{"compound": "Ho₂Pd₂Pb", "space_group": "P4/mbm", "method": "r2SCAN", "remark": "metallic, and in good metals electrons carry most of the heat", "Wiedemann–Franz electronic thermal conductivity at 300 K [W m⁻¹ K⁻¹]": 27, "bulk modulus divided by modulus of rigidity": 2.87, "speed of sound (longitudinal) [km/s]": 3.47, "sound velocity v_T (shear mode) [km/s]": 1.69, "Debye velocity [km/s]": 1.90, "Θ_D [K]": 202, "minimum phonon thermal conductivity [W m⁻¹ K⁻¹]": 0.49}